SrMgVF6 [P-31c], at 600 K by r2SCAN+U -> third- to second-order force ratio F3/F2 in percent at classical thermal displacements 30, four-phonon scattering as a percentage of all scattering of heat-carrying phonons 17, percentage of lattice thermal conductivity from wave-like tunnelling 25
Sb2Te3 on SnS2 by r2SCAN+rVV10 (remark: unreliable, as it has next to no gap) -> adhesion energy 13.6 meV/Å^2, interlayer distance 3.47 Å, interface dipole barrier -0.186 eV
amorphous Ge0.05Si0.07Te0.61Se0.27 by r2SCAN+rVV10 (remark: a learned potential made the glass) -> density 5.03 g/cm^3
K2NbCl6 [P4/mnc] by r2SCAN+rVV10 -> calculated direct gap Eg^dir 0.25 eV
tetragonal Y2Ir3AuGe4 [#115] by DFT (r2SCAN) -> calculated band gap with SOC 0.00 eV
tetragonal InAsS4 [#82], point defect Ru_As, 1 in 5 by PET-OMat-S+D3(BJ) (machine-learned potential) -> energy of substitution 0.62 eV
monoclinic In3BiTe [#11] by r2SCAN+rVV10 -> elastic tensor component C11 34.8 GPa, elastic tensor component C12 17.6 GPa, elastic tensor component C13 8.2 GPa, elastic tensor component C22 43.3 GPa, elastic tensor component C23 15.9 GPa, elastic tensor component C33 49.6 GPa
MoB in contact with BP(001) by r2SCAN with HSE06 band edges (remark: this method failed its lab check) -> Ec − EF at the interface 1.59 eV, EF − Ev at the interface 0.35 eV
hexagonal ordered Hf2Se0.5S0.5 [#187], point defect P_S, 1 in 4 by r2SCAN+SOC -> density of states within about 0.4 eV of the Fermi energy 0.337 states/eV per atom
orthorhombic SrIr2Al10 [#63] by DFT (r2SCAN) -> E_f -0.56 eV per atom
Ba2OTe(001)/triclinic HfZrO4(001) [baddeleyite (001)] interface by r2SCAN+rVV10 -> work of separation (WoS) 0.862 J m-2, shortest film–substrate distance 2.71 Å, potential step due to the interface dipole -1.26 eV
tetragonal copper germanide [#139] by DFT (PBEsol) -> average volume per atom 12.2 Å³/atom
tetragonal Co3FePdNi3 [#99] by SCAN+rVV10 -> net spin moment 1.36 μB per atom
WS2(0001)/MgF2(101) interface by r2SCAN+rVV10 -> work of separation (WoS) 0.29 J m-2, shortest film–substrate distance 2.99 Å, potential step due to the interface dipole -0.11 eV
inverse spinel nickel gallate [#91], at 300 K by r2SCAN+U -> 50% thermal conductivity accumulation frequency 68 cm^-1, 90% thermal conductivity accumulation frequency 140 cm^-1
rocksalt beryllium oxide by G0W0 with the Bethe-Salpeter equation (from r2SCAN) -> lowest direct exciton energy (G0W0+BSE) 11.36 eV, calculated exciton binding energy Eb accounted for in the optical band gap 0.64 eV
hexagonal CaRh2Al9 [#191] by DFT (r2SCAN) -> average interband ε₂ between 800 and 2500 nm 18
orthorhombic Ca2Rh3Ir2B4 [#69] by DFT (r2SCAN) -> optical reflectivity R at 450 nm 46 %, optical reflectivity R at 550 nm 45 %, optical reflectivity R at 633 nm 51 %, optical reflectivity R at 650 nm 53 %
hexagonal cesium magnesium iodide [#194] by r2SCAN+U -> average volume per atom 42.0 Å³/atom
tetragonal Sr2PdSn8 [#123] by DFT (r2SCAN) -> imaginary part of the interband dielectric function at 3 eV 8.5, imaginary part of the interband dielectric function at 5 eV 5.0
RuSi2 [Cmce], (100) surface, ending in Ru over 4 Si by DFT (r2SCAN) -> E_surf 2.39 J m-2
monoclinic ordered CuInTe1.5S0.5 [#5], point defect F_S, in the growth that favours it most by r2SCAN+rVV10 with HSE06 band edges (remark: further charges may be stable) -> ΔHf (EF = E_VBM + Eg/2) 1.58 eV
LaCd(100) deposited on AgCu2PS4(010) by r2SCAN+rVV10 with HSE06 band edges (remark: this method failed a lab check: a barrier's change between two metals on one substrate) -> Ec − EF at the interface 1.48 eV, EF − Ev at the interface 1.02 eV
tetragonal Cu2CdSnTe4 [#121] by r2SCAN + spin-orbit coupling (remark: The undoped crystal's own electrons and holes change the coefficient by 10 μV/K or more up to 10¹⁹ per cm³ at 300 K, up to 10²⁰ at 600 K and up to 10²⁰ at 900 K, and the second set's often at heavier doping and lower temperature too. Those values, of which some even have their sign reversed, hang on the gap, and on giving electrons and holes the same relaxation time. r2SCAN usually makes a gap too narrow. HSE06 gives these bands a gap of 0.51 eV) -> σa/τ (undoped, 300 K) 0.48 ×10¹⁸ per Ω m s, σa/τ (undoped, 600 K) 2.1 ×10¹⁸ per Ω m s, σa/τ (undoped, 900 K) 4.6 ×10¹⁸ per Ω m s, undoped electrical conductivity over relaxation time along the c axis at room temperature 0.49 ×10¹⁸ per Ω m s, undoped electrical conductivity over relaxation time along the c axis at 600 K 2.1 ×10¹⁸ per Ω m s, undoped electrical conductivity over relaxation time along the c axis at 900 K 4.2 ×10¹⁸ per Ω m s